DSH gives La2S3 (P-3m1) a calculated direct gap E<sub>g</sub>,dir of 3.509 eV. When La2S3 (γ, Th3P4-defect structure, I-43d) is measured, the optical gap is 2.9 eV.